trigonal Hg3Mg3SSe5 in #156
functional: vdW-DF-cx
unit cell volume (Z = 1): 336.7 Å³

orthorhombic NaBiSn2Te4 in #65
functional: r2SCAN+rVV10
unit cell volume: 510.2 Å³
number of formula units Z: 2
volume per atom: 31.89 Å³

trigonal GeSi3 in #156
functional: WC
unit cell volume: 82.89 Å³
number of formula units Z: 1

Cu in Fm-3m
functional: PBE
unit cell volume: 48.07 Å³
number of atoms in the cell: 4
volume per atom: 12.02 Å³

hexagonal LiPd in #187
functional: PBEsol
unit cell volume: 26.99 Å³
number of atoms in the cell: 2
volume per atom: 13.49 Å³

tetragonal HgCd2S2Se in #119
functional: PBEsol
unit cell volume (12 atoms): 313.9 Å³
volume per atom: 26.16 Å³

Zr2Ti2NbN5 in C2/m
functional: r2SCAN
unit cell volume (Z = 2): 216.6 Å³

tetragonal CsRbGe2Br6 in #123
functional: SevenNet-0 (machine-learned potential)
unit cell volume: 688.2 Å³
number of formula units Z: 2

rhombohedral CSi9 in #160
functional: GFN1-xTB (tight binding)
unit cell volume (hexagonal axes): 593.9 Å³
number of formula units Z: 3
volume per atom: 19.80 Å³

trigonal U2N2Te in #164
functional: PBEsol
unit cell volume: 91.52 Å³
number of formula units Z: 1
volume per atom: 18.30 Å³

cubic MoTi in #221
functional: PET-OMat-S (machine-learned potential)
unit cell volume (2 atoms): 31.56 Å³

Pd2SiS4 in P4/nmm
functional: r2SCAN+rVV10
unit cell volume: 310.8 Å³
number of atoms in the cell: 14

monoclinic bismuth tin oxide in #9
functional: r2SCAN
unit cell volume: 1236 Å³
number of formula units Z: 8

orthorhombic GaAlB2Sb4 in #25
functional: PBE
unit cell volume (8 atoms): 196.6 Å³
volume per atom: 24.57 Å³

orthorhombic ZrCoAs in #62
functional: r2SCAN
unit cell volume: 180.8 Å³
number of formula units Z: 4

GeP in Cmc21
functional: SevenNet-0+D3(BJ) (machine-learned potential)
remark: doubtful: it relaxed to a cell whose proportions differ from the given one's by over 8%
unit cell volume: 1000 Å³
number of formula units Z: 24
volume per atom: 20.83 Å³